formula  symmetry  method  result
tetragonal Sc$_{4}$OsHg$_{3}$  P4/mmm  DFT-r2SCAN  ħω_p (intraband, unscreened) 4.54 eV; smallest principal value of unscreened ħω_p 4.47 eV; lowest plasmon frequency 12.84 eV; solar absorptivity of the opaque material 48 %; visible transmittance T$_{vis}$ at a film thickness of 10 nm 26 %; hyperbolic bandwidth 0.00 eV
Sn4SbAsTe2  P2/m  r2SCAN+rVV10  ħω_p (intraband, unscreened) 6.12 eV; smallest principal value of unscreened ħω_p 5.69 eV; lowest plasmon frequency 15.25 eV; plasmonic quality factor −ε$_{1}$/ε$_{2}$ at 633 nm 0.66; solar absorptivity of the opaque material 27 %; visible transmittance T$_{vis}$ at a film thickness of 10 nm 12 %
hexagonal Sc$_{3}$CoSn  P6$_{3}$/mmc  DFT-r2SCAN  ħω_p (intraband, unscreened) 2.32 eV; smallest principal value of unscreened ħω_p 1.84 eV; lowest plasmon frequency 13.23 eV; solar absorptivity of the opaque material 46 %; visible transmittance T$_{vis}$ at a film thickness of 10 nm 20 %; hyperbolic bandwidth 0.00 eV
Sc6As5S  C2/m  DFT-r2SCAN  ħω_p (intraband, unscreened) 3.39 eV; lowest plasmon frequency 0.82 eV; width of the transparency window above the plasmon 0.00 eV; solar absorptivity of the opaque material 60 %; visible transmittance T$_{vis}$ at a film thickness of 10 nm 34 %; hyperbolic bandwidth 0.00 eV